Simulation summary

optB86b-vdW predicts that rhombohedral Sn4SbTe3 [No. 166] has a total magnetic moment of 0.00 μB per formula unit.
DFT (r2SCAN) gives Ba3MoS6 [Pbcn] a total magnetic moment of 0.00 μB per formula unit.
r²SCAN+rVV10 gives orthorhombic CaC4N6 [No. 58] a total magnetic moment of 0.00 μB per formula unit.
DFT (r2SCAN) predicts that orthorhombic FeTa2VO8 [No. 44] has a total magnetic moment of 3.0 μB per formula unit.
r²SCAN+rVV10 predicts that rhombohedral Cs4UNp3Se8 [No. 166] has a total magnetic moment of 15.00 μB per formula unit.
optB88-vdW gives orthorhombic VTaSe4 [No. 65] (remark: another spin order may be lower) a total magnetic moment of 1.74 μB per formula unit.
DFT (r2SCAN) gives Ti3Au2Al4 [I4/mmm] a total magnetic moment of 0.00 μB per formula unit.
hybrid DFT (HSE06) predicts that rhombohedral KCu2P [No. 166] has a total magnetic moment of 0.00 μB per formula unit.
DFT (PBEsol) gives tetragonal PbCoCu2O4 [No. 123] (remark: another spin order may be lower) a total magnetic moment of 1.74 μB per formula unit.
hybrid DFT (HSE06) gives monoclinic La3Y5O12 [No. 6] a total magnetic moment of 0.00 μB per formula unit.
r²SCANh predicts that monoclinic MgZn15Si8O32 [No. 5] has a total magnetic moment of 0.00 μB per formula unit.
DFT (PBEsol) gives orthorhombic Hf2CoNi3Si4 [No. 21] (remark: another spin order may be lower) a total magnetic moment of 0.78 μB per formula unit.